Simulation summary

r²SCAN+rVV10 with HSE06 band edges predicts that the point defect C_As in monoclinic silicon arsenide (4i site at (0.33, 0, 0.33)) has a ZPL of the conduction-band-to-defect transition (initial charge state 0) of 1.14 eV, a Franck-Condon shift dFC for capture of an electron by a center of charge 0 of 0.12 eV, a ⟨ħω⟩ (e⁻ capture, initial q = 0) of 48 meV, a S (Huang–Rhys, lower bound) for e⁻ capture at q = 0 of 2.5, a classical electron capture barrier for charge state 0 of 2.18 eV and an Eem (radiative e⁻ capture, initial charge 0) of 1.02 eV.

HSE06 gives rhombohedral YCrB2O6 (space group R-3, rhombohedral) a cell volume per atom of 10 Å³ per atom.

r²SCAN shifted to the HSE06 gap gives cubic LiNbCoGa intermetallic (space group F-43m, cubic) a linear absorption coefficient (direct transitions, 589 nm) of 12 per μm and a limiting efficiency of a 0.5-micrometre-thick solar cell based on the direct absorption spectrum of 21.2 %.

r²SCAN+U gives cubic strontium manganese chromium oxide SrMn3Cr4O12 (space group Im-3, cubic) a magnetization M of 1.1 Bohr magnetons per atom.

HSE06 predicts that K2AcPuSe4 (space group P2/m) has a calculated smallest direct gap of 2.35 eV.

r²SCAN+rVV10 predicts that tetragonal rubidium neodymium telluride RbNdTe4 (space group P4/nbm, tetragonal) (at T = 300 K) has a phonon frequency below which 50% of the heat is carried of 33 cm-1 and a phonon frequency below which 90% of the heat is carried of 72 cm-1.

r2SCAN gives cubic protactinium ruthenium hydride PaRu3H (space group Pm-3m, cubic) a calculated energy gap including spin-orbit interaction of 0.00 eV.

r2SCAN gives orthorhombic Ba2PO3N (space group Pnma, orthorhombic) a static dielectric constant ε0 of 15.

HSE06 gives orthorhombic cesium gold oxide Cs7Au5O2 (space group Immm, orthorhombic) a calculated Eg of 1.8 eV.

r2SCAN gives Y5C3P (space group R3) a ρ_calc of 4.97 g/cc, an energy relative to competing phases of 153 meV/atom and a cohesive energy (E_coh) of 5.81 eV per atom.

r2SCAN predicts that monoclinic AgInP2O7 (silver indium diphosphate) (space group P21/c, monoclinic) has a calculated smallest direct gap of 3.13 eV.

HSE06 gives cubic TaTcIrGa intermetallic (space group F-43m, cubic) a calculated smallest direct gap of 0.94 eV, a calculated energy gap including spin-orbit interaction of 0.21 eV and a calculated direct band gap with SOC of 1.01 eV.

r2SCAN gives tetragonal TiNi2ZnAl4 intermetallic (space group I4/mmm, tetragonal) a cell volume per atom of 14 Å³ per atom.

HSE06 gives the (Mg_C–V_C) defect complex in diamond (carbon) (remark: another spin is within 0.1 eV) a total magnetisation (charge state +1) of 1 μ_B and a total magnetisation (charge state -1) of 3 μ_B.

r2SCAN gives HfPdPtAu (space group I-4m2) a bandwidth of hyperbolic dispersion of 0.01 eV and a mean imaginary dielectric constant ε₂ due to interband transitions at wavelengths of 800 to 2500 nm of 5.9.

r²SCAN+rVV10 gives rhombohedral Fr2HCl (space group R-3m, rhombohedral) an electron eff. mass (ab plane) of 0.43 mₑ and an electron mass parallel to the c-axis of 0.59 mₑ.

r2SCAN predicts that hexagonal potassium niobium oxide KNbO2 (space group P63/mmc, hexagonal) has a ρ_calc of 5.34 g/cc, an energy relative to competing phases of 64 meV/atom and a cohesive energy (E_coh) of 5.52 eV per atom.

r²SCAN+rVV10 predicts that Ca2ScGaTe5 (space group Cmc21) has a NN Ga–Te separation of 2.55 angstrom, a NN Sc–Te separation of 2.88 angstrom and a NN Ca–Te separation of 3.18 angstrom.

HSE06 gives the (010) surface of AgCdAlTe3 (space group Cm) (ending in AgCdAlTe3 over AgCdAlTe3, from the bulk band edges) a surface ionisation energy of 5.3 eV.

r²SCAN+rVV10 predicts that glassy (ZrO2)0.947(La2O3)0.053 (remark: a learned potential made the glass) has a density d of 5.65 g/cc.

r2SCAN predicts that orthorhombic thallium palladium plutonium sulfide TlPdPuS3 (space group Cmcm, orthorhombic) has a NN Pd–S separation of 2.38 angstrom, a NN Pu–S separation of 2.67 angstrom and a NN Tl–Pd separation of 3.21 angstrom.

HSE06 gives tin hopping between interstitial positions in β-silicon nitride (neutral charge state) an energy barrier for migration along [0 0 1] of 0.10 eV.

HISS gives a 2D sheet of monoclinic tin platinum sulfide Sn3Pt2S10 (space group C2/m, monoclinic) (1L nanosheet) a surface ionisation energy of 7.4 eV.

r²SCAN+U gives trigonal copper cobalt iridium oxide CuCoIrO6 (space group P31c, trigonal) (remark: One compound that might be among its lowest competing phases, Cu5Co19O32 (structure by analogy, space group R3m, with 56 atoms in its primitive cell), went uncalculated, so the energy above the hull may be too low) an E above hull of 104 meV/atom.